Cr2F5 (space group C2/c) by r2SCAN+U => bulk modulus B 48 GPa
Sr2Cd2SbAsF2 (space group P4mm) by r2SCAN+rVV10 => bulk modulus B 53 GPa
YMgZr2N (space group P4/mmm) by r²SCAN => cell volume per atom 19.9 Å^3/atom
Na2TiWN4 (space group I-4) by r²SCAN => largest normal-mode wavenumber at the simulation cell's Brillouin-zone center 993.7 cm⁻¹